KNaCoF5 (space group C2/m, No. 12) | PBE+U | magnetic moment: 0.00 μB/formula unit
Ca3Ga2Hf2SiO12 (space group I41/acd) | HSE06 hybrid DFT | magnetic moment: 0.00 μB/formula unit